r2SCAN predicts that Y$_3$In$_5$S$_{12}$ in P2$_1$/m has a mean Bader basin volume (Y) of 14.4 Å³, a mean Bader basin volume (In) of 16.1 Å³ and a mean Bader basin volume (S) of 27.3 Å³.
r2SCAN+U predicts that CrSnF4 in C2/c has a mean Bader basin volume (Cr) of 11.4 Å³, a mean Bader basin volume (Sn) of 19.0 Å³ and a mean Bader basin volume (F) of 14.3 Å³.
r2SCAN predicts that Sc$_4$FeCu$_3$ in P4/mmm has a mean Bader basin volume (Sc) of 11.6 Å³, a mean Bader basin volume (Fe) of 22.1 Å³ and a mean Bader basin volume (Cu) of 22.1 Å³.
r2SCAN predicts that SrHfO3 in P4/mbm has a mean Bader basin volume (Sr) of 16.6 Å³, a mean Bader basin volume (Hf) of 9.7 Å³ and a mean Bader basin volume (O) of 14.1 Å³.
r2SCAN+rVV10 gives Y$_4$GeSbSe$_2$ in P2/m a mean Bader basin volume (Y) of 16.3 Å³, a mean Bader basin volume (Ge) of 35.0 Å³, a mean Bader basin volume (Sb) of 39.0 Å³ and a mean Bader basin volume (Se) of 33.4 Å³.
r2SCAN gives Ca$_2$Sc$_2$Ge$_2$O in I4/mmm a mean Bader basin volume (Ca) of 15.0 Å³, a mean Bader basin volume (Sc) of 11.0 Å³, a mean Bader basin volume (Ge) of 39.6 Å³ and a mean Bader basin volume (O) of 13.1 Å³.
r2SCAN gives K4RuO4 in I4/m a mean Bader basin volume (K) of 19.5 Å³, a mean Bader basin volume (Ru) of 20.2 Å³ and a mean Bader basin volume (O) of 16.2 Å³.
r2SCAN+rVV10 predicts that Rb$_2$UNpSe$_6$ in Fm$\bar{3}$m has a mean Bader basin volume (Rb) of 29.6 Å³, a mean Bader basin volume (U) of 18.6 Å³, a mean Bader basin volume (Np) of 19.9 Å³ and a mean Bader basin volume (Se) of 36.9 Å³.
r2SCAN gives SrCa$_2$Ag$_9$ in R$\bar{3}$m a mean Bader basin volume (Sr) of 20.2 Å³, a mean Bader basin volume (Ca) of 15.3 Å³ and a mean Bader basin volume (Ag) of 23.3 Å³.
r2SCAN+U gives Ca$_2$MnAl$_2$Si$_3$O$_{13}$ in P2$_1$/m a mean Bader basin volume (Ca) of 12.0 Å³, a mean Bader basin volume (Mn) of 6.6 Å³, a mean Bader basin volume (Al) of 3.4 Å³, a mean Bader basin volume (Si) of 2.8 Å³ and a mean Bader basin volume (O) of 14.8 Å³.
r2SCAN gives PdZnAl in I4mm a mean Bader basin volume (Pd) of 20.7 Å³, a mean Bader basin volume (Zn) of 13.9 Å³ and a mean Bader basin volume (Al) of 8.0 Å³.
r2SCAN predicts that La$_2$YbS$_4$ in I$\bar{4}$2d has a mean Bader basin volume (La) of 20.2 Å³, a mean Bader basin volume (Yb) of 16.1 Å³ and a mean Bader basin volume (S) of 26.5 Å³.